Task: estimate the r2SCAN+rVV10 result for TlCaI3 [R-3, No. 148].
Answer: volume of the conventional unit cell (hexagonal axes, 30 atoms) 1307 Å³

Q: What does r2SCAN+U give for Rb2KFeF6 [Fm-3m]?
A: The volume of the conventional unit cell is 698.4 Å³ and the number of formula units Z is 4.

Task: estimate the r²SCAN result for TiFeNiPt [Pmmm, No. 47].
Answer: cell volume V 52.36 Å³ and number of atoms in the cell 4

Task: estimate the r²SCAN result for SbNbTe4 [Imma, No. 74].
Answer: conventional cell volume 793.3 Å³ and number of formula units Z 4